First-principles data

Crystal & Space group & System & Theory & Remark & Result \\
\hline
ZnAlON & Pmc2$_1$ & electron transport & r²SCAN + spin-orbit coupling & - & thermopower at room temperature for a doping level of 1e+18 cm⁻³ -335 μV/K; thermopower at room temperature for a doping level of 1e+19 cm⁻³ -153 μV/K; thermopower at room temperature for a doping level of 1e+20 cm⁻³ -42 μV/K \\
K$_2$SnAs$_2$S$_6$ & P$\bar{3}$ & p-type conduction & r²SCAN + spin-orbit coupling & - & thermopower at room temperature for a doping level of 1e+18 cm⁻³ 710 μV/K; thermopower at room temperature for a doping level of 1e+19 cm⁻³ 512 μV/K; thermopower at room temperature for a doping level of 1e+20 cm⁻³ 314 μV/K; thermopower at room temperature for a doping level of 1e+21 cm⁻³ 123 μV/K \\
Y$_2$GeTaN$_5$ & Cmc2$_1$ & electron transport & r²SCAN + spin-orbit coupling & The undoped crystal's own electrons and holes change the coefficient by 10 μV/K or more up to 10¹⁹ per cm³ at 900 K, and the second set's often at heavier doping and lower temperature too. Those values hang on the gap, and on giving electrons and holes the same relaxation time. r2SCAN usually makes a gap too narrow. HSE06 gives these bands a gap of 1.14 eV & thermopower at room temperature for a doping level of 1e+18 cm⁻³ -411 μV/K; thermopower at room temperature for a doping level of 1e+19 cm⁻³ -220 μV/K; thermopower at room temperature for a doping level of 1e+20 cm⁻³ -75 μV/K \\
Cd$_2$Ge$_2$AsP$_3$ & C2 & electron transport & HSE06 + spin-orbit coupling & - & thermopower at room temperature for a doping level of 1e+18 cm⁻³ -198 μV/K; thermopower at room temperature for a doping level of 1e+19 cm⁻³ -63 μV/K; thermopower at room temperature for a doping level of 1e+20 cm⁻³ -64 μV/K \\
BaSi$_4$O$_9$ & P$\bar{6}$c2 & p-type conduction & r²SCAN + spin-orbit coupling & - & thermopower at room temperature for a doping level of 1e+18 cm⁻³ 692 μV/K; thermopower at room temperature for a doping level of 1e+19 cm⁻³ 494 μV/K; thermopower at room temperature for a doping level of 1e+20 cm⁻³ 295 μV/K; thermopower at room temperature for a doping level of 1e+21 cm⁻³ 103 μV/K \\
CdC10N2H8I2 & Cmmm & electrons & HSE06 + spin-orbit coupling & - & thermopower at room temperature for a doping level of 1e+18 cm⁻³ -655 μV/K; thermopower at room temperature for a doping level of 1e+19 cm⁻³ -457 μV/K; thermopower at room temperature for a doping level of 1e+20 cm⁻³ -262 μV/K; thermopower at room temperature for a doping level of 1e+21 cm⁻³ -83 μV/K \\
BaSr$_3$Sn$_2$ & Pmc2$_1$ & electron transport & HSE06 + spin-orbit coupling & - & thermopower at room temperature for a doping level of 1e+18 cm⁻³ -321 μV/K; thermopower at room temperature for a doping level of 1e+19 cm⁻³ -144 μV/K; thermopower at room temperature for a doping level of 1e+20 cm⁻³ -51 μV/K; thermopower at room temperature for a doping level of 1e+21 cm⁻³ -36 μV/K \\
NaCl-type zinc selenide & - & electron transport & HSE06 + spin-orbit coupling & - & thermopower at room temperature for a doping level of 1e+18 cm⁻³ 46 μV/K; thermopower at room temperature for a doping level of 1e+19 cm⁻³ 44 μV/K; thermopower at room temperature for a doping level of 1e+20 cm⁻³ 22 μV/K \\
La3TiP5 & P63/mcm & electrons & HSE06 + spin-orbit coupling & - & thermopower at room temperature for a doping level of 1e+18 cm⁻³ 6 μV/K; thermopower at room temperature for a doping level of 1e+19 cm⁻³ 6 μV/K; thermopower at room temperature for a doping level of 1e+20 cm⁻³ 7 μV/K; thermopower at room temperature for a doping level of 1e+21 cm⁻³ 15 μV/K \\
Lu2TiO5 & C2/c & electrons & r²SCAN + spin-orbit coupling & - & thermopower at room temperature for a doping level of 1e+18 cm⁻³ -723 μV/K; thermopower at room temperature for a doping level of 1e+19 cm⁻³ -525 μV/K; thermopower at room temperature for a doping level of 1e+20 cm⁻³ -327 μV/K; thermopower at room temperature for a doping level of 1e+21 cm⁻³ -136 μV/K \\
BaSrAg2Se2F2 & P4mm & electrons & HSE06 + spin-orbit coupling & - & thermopower at room temperature for a doping level of 1e+18 cm⁻³ -344 μV/K; thermopower at room temperature for a doping level of 1e+19 cm⁻³ -161 μV/K; thermopower at room temperature for a doping level of 1e+20 cm⁻³ -46 μV/K \\
alpha-PbO2-type germanium dioxide & Pbcn & electron transport & HSE06 + spin-orbit coupling & - & thermopower at room temperature for a doping level of 1e+18 cm⁻³ -318 μV/K; thermopower at room temperature for a doping level of 1e+19 cm⁻³ -139 μV/K; thermopower at room temperature for a doping level of 1e+20 cm⁻³ -37 μV/K \\
YAgMo$_2$O$_8$ (silver yttrium molybdate) & C2/m & electron transport & r²SCAN + spin-orbit coupling & - & thermopower at room temperature for a doping level of 1e+18 cm⁻³ -652 μV/K; thermopower at room temperature for a doping level of 1e+19 cm⁻³ -454 μV/K; thermopower at room temperature for a doping level of 1e+20 cm⁻³ -266 μV/K; thermopower at room temperature for a doping level of 1e+21 cm⁻³ -105 μV/K \\
LaPO4 & P6222 & electrons & r²SCAN + spin-orbit coupling & The electrons are so heavy that they may hop rather than move in bands, which the calculation assumes & thermopower at room temperature for a doping level of 1e+18 cm⁻³ -860 μV/K; thermopower at room temperature for a doping level of 1e+19 cm⁻³ -661 μV/K; thermopower at room temperature for a doping level of 1e+20 cm⁻³ -463 μV/K; thermopower at room temperature for a doping level of 1e+21 cm⁻³ -265 μV/K \\
K$_4$GeO$_4$ (potassium orthogermanate) & P$\bar{1}$ & p-type conduction & HSE06 + spin-orbit coupling & The holes are so heavy that they may hop rather than move in bands, which the calculation assumes & thermopower at room temperature for a doping level of 1e+18 cm⁻³ 729 μV/K; thermopower at room temperature for a doping level of 1e+19 cm⁻³ 531 μV/K; thermopower at room temperature for a doping level of 1e+20 cm⁻³ 334 μV/K; thermopower at room temperature for a doping level of 1e+21 cm⁻³ 149 μV/K \\
Pd$_3$Ga$_7$ & Im$\bar{3}$m & electron transport & r²SCAN + spin-orbit coupling & The undoped crystal's own electrons and holes change the coefficient by 10 μV/K or more up to 10²¹ per cm³ at 300 K, up to 10²¹ at 600 K and up to 10²¹ at 900 K, and the second set's often at heavier doping and lower temperature too. Those values, of which some even have their sign reversed, hang on the overlap, and on giving electrons and holes the same relaxation time. HSE06 gives these bands no gap & thermopower at room temperature for a doping level of 1e+18 cm⁻³ 2 μV/K; thermopower at room temperature for a doping level of 1e+19 cm⁻³ 2 μV/K; thermopower at room temperature for a doping level of 1e+20 cm⁻³ 3 μV/K; thermopower at room temperature for a doping level of 1e+21 cm⁻³ 3 μV/K \\